1. NbBr5 (niobium pentabromide) (space group P63/mmc, no. 194): HSE06+D3 unit-cell volume 428.5 Å³, number of formula units Z 2, volume per atom 35.71 Å³
2. kesterite Cu2ZnGeS4 (space group I-4): HSEsol unit-cell volume (Z = 2) 291.8 Å³